{"compound": "Ba3PtO6", "space_group": "C2/m, #12", "method": "r2SCAN meta-GGA", "E_f [eV per atom]": -2.02}
{"compound": "Ga4AsP3", "space_group": "P-43m, #215", "method": "r2SCAN meta-GGA", "E_f [eV per atom]": -0.50}
{"compound": "AgUBr6", "space_group": "C2, #5", "method": "r2SCAN+rVV10", "E_f [eV per atom]": -1.19}
{"compound": "LaYSe3", "space_group": "Pnma, #62", "method": "optB88-vdW", "remark": "doubtful: it includes the strain energy of another functional's geometry", "E_f [eV per atom]": -2.06}
{"compound": "TlHgCl3", "space_group": "Pnma, #62", "method": "r2SCANh", "E_f [eV per atom]": -0.99}
{"compound": "Ba6InAl", "space_group": "I4/mmm, #139", "method": "r2SCAN meta-GGA", "E_f [eV per atom]": -0.18}
{"compound": "Mn2CoB2", "space_group": "Cmmm, #65", "method": "r2SCAN meta-GGA", "E_f [eV per atom]": -0.37}
{"compound": "Ca4InSnGe4", "space_group": "P4/m, #83", "method": "HSE06 hybrid DFT", "remark": "doubtful: it includes the strain energy of another functional's geometry", "E_f [eV per atom]": -0.55}
{"compound": "TiCrC2", "space_group": "R-3m, #166", "method": "DFT (PBEsol)", "E_f [eV per atom]": -0.43}
{"compound": "Pb5Zn2Se2Te5", "space_group": "R3m, #160", "method": "BEEF-vdW", "remark": "doubtful: it includes the strain energy of another functional's geometry", "E_f [eV per atom]": -0.37}
{"compound": "TiNiAl4", "space_group": "P-1, #2", "method": "r2SCAN+rVV10", "remark": "doubtful: it includes the strain energy of another functional's geometry", "E_f [eV per atom]": -0.34}
{"compound": "Ba6Sb2I3Cl", "space_group": "C2/m, #12", "method": "r2SCAN+rVV10", "E_f [eV per atom]": -1.74}
{"compound": "NaCoCl3", "space_group": "C2/c, #15", "method": "r2SCAN+U+rVV10", "E_f [eV per atom]": -1.41}
{"compound": "NbPt", "space_group": "P4/mmm, #123", "method": "r2SCAN meta-GGA", "E_f [eV per atom]": -0.72}
{"compound": "V4Mo2Al3", "space_group": "C2/m, #12", "method": "r2SCAN meta-GGA", "E_f [eV per atom]": -0.20}
{"compound": "IrPt5Zn6", "space_group": "P2/m", "method": "r2SCAN meta-GGA", "E_f [eV per atom]": -0.55}